First-principles data

cesium lithium nickel fluoride (Cs<sub>2</sub>LiNiF<sub>6</sub>) in C2/m; r2SCAN+U; E above hull: 12 meV/atom; mass per unit volume: 4.45 g/cm³
Rb<sub>2</sub>Sb<sub>4</sub>S<sub>7</sub> in P-1; r2SCAN+rVV10; E above hull: 14 meV/atom; cohesive energy: 3.30 eV atom⁻¹; mass per unit volume: 3.72 g/cm³; energy of formation including the spin-orbit interaction: -0.650 eV atom⁻¹
thallium yttrium copper sulfide (Tl<sub>2</sub>Y<sub>4</sub>Cu<sub>4</sub>S<sub>9</sub>) in C2/m; r2SCAN meta-GGA; E above hull: 1 meV/atom; cohesive energy: 4.76 eV atom⁻¹; mass per unit volume: 5.34 g/cm³; energy of formation including the spin-orbit interaction: -1.439 eV atom⁻¹
Cs5OCl2F in Cmc21; r2SCAN+rVV10; E above hull: 43 meV/atom; cohesive energy: 3.19 eV atom⁻¹; mass per unit volume: 4.12 g/cm³